First-principles data

Crystal  Space group  Method  Remark  Result
Mn3CoAl10  #194  r2SCAN meta-GGA  -  total spin moment 0.00 μB per formula unit
Na2CaO2  #60  r2SCAN meta-GGA  -  net moment per formula unit 0.00 μB
MnZrSnSe3  #63  r2SCAN+rVV10  -  magnetic moment per formula unit 0.00 μB
elpasolite Cs2KAlF6  Fm-3m  r2SCAN meta-GGA  -  total spin moment 0.00 μB per formula unit
WReSe3Te  #44  PBE+D3(BJ)  another spin order may be lower  net moment per formula unit 0.52 μB
Cu3Au-type Pt3Mn  -  DFT (PBE)  -  magnetic moment 4.38 μB/formula unit
LuYCo2C2  #115  r2SCAN meta-GGA  -  magnetic moment per formula unit 0.00 μB
Mg4As2O9  #165  HSE06 hybrid DFT  -  total magnetic moment 0.00 μB per formula unit